DFT results

We ran DFT (r2SCAN) on Pd3MgY2Ge4 (space group #115) and found that its ωp is 4.24 eV, its root mean square (RMS) electron velocity on the Fermi surface is 6.37 ×10⁵ m/s, its ρλ is 18.1 ×10⁻¹⁶ Ω m², its lowest free-carrier plasma energy is 3.30 eV, its largest intraband plasma frequency is 4.64 eV and its resistivity × MFP along the best axis is 15.7 ×10⁻¹⁶ Ω m². We ran r2SCAN+rVV10 on La2AsTe (space group #166) and found that its bulk elastic modulus is 66 GPa. We ran PBEsol+DMFT at 600 K with a fixed double counting on Fe3MnZr2 (space group #166) and found that its share of the density of states projected onto magnetic ions at the poorer gap edge in dynamical mean-field theory (0 if there is no gap or a wide band sets it) is 0.00 % and its average long-lived magnetic moment of the Mn atoms from DMFT is 1.77 μB. We ran DFT (r2SCAN) on Hf6MnSn2 (space group P-62m) and found that its ρλ product along the least favorable axis is 48.5 ×10⁻¹⁶ Ω m² and its charge-current spin polarization Pj is 18 %. When alpha-zirconium diiodide is calculated with r2SCAN + SOC (remark: The undoped crystal's own electrons and holes change the coefficient by 10 μV/K or more up to 10¹⁸ per cm³ at 300 K, up to 10²⁰ at 600 K and up to 10²⁰ at 900 K, and the second set's often at heavier doping and lower temperature too. Those values, of which some even have their sign reversed, hang on the gap, and on giving electrons and holes the same relaxation time. r2SCAN usually makes a gap too narrow), the zero-doping Seebeck coefficient at 300 K in the third most conductive principal direction is 616 uV/K, the zero-doping Seebeck coefficient at 600 K in the third most conductive principal direction is 367 uV/K and the zero-doping Seebeck coefficient at 900 K in the third most conductive principal direction is 284 uV/K. When Fe8Si (space group #139) is calculated with DFT (r2SCAN), the imaginary part of the interband dielectric function at 3 eV is 14 and the imaginary part of the interband dielectric function at 5 eV is 6.6. When calcium tin oxide (space group #148) (-4.5% biaxial strain in the (0001) plane, other dimensions held) is calculated with hybrid DFT (HSE06) (remark: doubtful), the hole effective mass mh* harmonically averaged over directions is 2.106 m0. We ran r2SCAN+rVV10 on P63/mmc CuScO2(10-10) on P63/mmc BN(0001) and found that its ideal work of separation is 0.32 J/m^2, its smallest cross-interface atomic separation is 2.98 angstrom and its interfacial dipole energy is 0.24 eV. When SnCuAc2O6 (space group #12) is calculated with hybrid DFT (HSE06), the highest Cu on-site moment magnitude within atom-centered spheres is 0.76 μB. When beryllium substituting for boron in dicalcium hexaborate (space group #14) (site 4e at 0.01 0.25 0.99, in the growth that favours it most) is calculated with r2SCAN with HSE06 band edges (remark: further charges may be stable), the formation energy at the VBM for charge state 0 is 1.27 eV and the formation energy at the VBM for charge state -1 is 3.47 eV. We ran r2SCAN+rVV10 on NbK3Se4 (space group #62) and found that its elastic tensor component C44 is 7.6 GPa, its elastic tensor component C55 is 8.1 GPa and its elastic tensor component C66 is 8.9 GPa. We ran DFT (LDA) on SnHgCu2Se2Te2 (space group #5) (remark: doubtful: it includes the strain energy of another functional's geometry) and found that its formation energy is -0.16 eV/atom. When Ta3Fe2Ru (space group P4/mmm) is calculated with DFT (r2SCAN), the magnitude of the Ta spin magnetic moment with spin-orbit coupling is 0.17 μB, the magnitude of the Fe spin magnetic moment with spin-orbit coupling is 1.79 μB and the total spin moment M_spin with spin–orbit coupling (SOC) is 2.58 μB per formula unit. We ran DFT (r2SCAN) on RhRuZrHf (space group #216) and found that its bulk elastic modulus is 190 GPa. When Tl2SrPo2 (space group #166) is calculated with r2SCAN + SOC, the valence-band spin-splitting energy is 0.00 meV, the valence-band spin-splitting strength αv is 0.00 eV Å, the spin-orbit-induced spin splitting in the conduction band is 0.00 meV and the spin-splitting coefficient αCB is 0.00 eV Å. When HfGeSi2O8 (space group #119) is calculated with hybrid DFT (HSE06), the calculated E_gap is 3.29 eV.